LC-ωPBE run on rock-salt rubidium chloride, geometry optimized at the r²SCAN+rVV10 level finished: calculated minimum direct band gap = 11.72 eV; vs expt.: band gap 8.3 eV
r2SCAN+D3(BJ) run on ZrTiS2Se2 (Cm) (remark: doubtful: the cell and its end members may not have kept one structure) finished: mixing energy relative to ZrSSe and TiSSe in the P63mc structure = 22.04 meV per atom
r2SCAN+rVV10 run on ZrSe3 on WSi2N4 finished: binding energy Eb = 18.35 meV/Å², vertical distance between the layers = 3.41 angstrom, dipole-induced potential step at the interface = 0.088 eV
r2SCAN meta-GGA run on V2O2(CN2) (P-3m1), at a temperature of 600 K finished: cubic-to-harmonic force ratio in percent at classical thermal displacements = 21, % of heat-carrying phonon scattering from 4ph processes = 22, tunnelling contribution as a percentage of thermal conductivity = 10
Stillinger-Weber (force field) run on CdZn4S5 (R3m), shear strain of +5.4% between the [0001] and [11-20] directions finished: E_strained − E_unstrained = 4.944 meV per atom, shearing stress (τ) = 1.485 GPa
r2SCAN with HSE06 band edges run on La3CuGeS7 (P6_3), Sb on the Ge site (Sb_Ge) finished: unpaired-electron count n_unp at a net charge of +1 = 0.00, unpaired-electron count n_unp at a net charge of 0 = 1, unpaired-electron count n_unp at a net charge of -1 = 0.00
r2SCAN+U run on Sr2NiPuO6 (P2_1/c) finished: absolute value of the nuclear quadrupole coupling constant of nickel = 0.941 MHz, max. NQR freq. (Ni) = 0.481 MHz
HSE06 hybrid DFT run on PtC10N2H10Cl2 (P-1) finished: calculated minimum direct band gap = 3.63 eV, calculated band-gap energy (incl. SOC) = 3.38 eV, calculated direct band gap with SOC = 3.38 eV
r2SCAN meta-GGA run on Y2MgIn (P4/mmm) finished: unscreened plasma frequency = 3.55 eV, root-mean-square Fermi velocity = 4.14 ×10⁵ m/s, λ × ρ0 = 17.3 ×10⁻¹⁶ Ω m², smallest principal plasma frequency = 3.47 eV, maximum plasma frequency = 3.72 eV, best-axis ρλ = 15.9 ×10⁻¹⁶ Ω m²
r2SCAN meta-GGA run on Y4Sc3S8 (C2/m) finished: L* = 54, a* value = 39, color parameter b* = 39, metric chroma C*ab = 55
r2SCAN+rVV10 run on Na3BaSr2Bi3 (Amm2) finished: electric field gradient Vzz at Ba = 8.35 ×10²¹ V/m², Ba-site field-gradient asymmetry parameter = 0.15, absolute value of the nuclear quadrupole coupling constant of barium = 47.7 MHz, max. NQR freq. (Ba) = 23.9 MHz, electric field gradient Vzz at Sr = 4.27 ×10²¹ V/m², Sr-site field-gradient asymmetry parameter = 0.07
r2SCAN meta-GGA run on Sc2Hf2Sn2C (I4/mmm) finished: mean atoms-in-molecules (AIM) charge on Sc = 1.53 e, mean atoms-in-molecules (AIM) charge on Hf = 1.38 e, mean atoms-in-molecules (AIM) charge on Sn = -1.77 e, mean atoms-in-molecules (AIM) charge on C = -2.29 e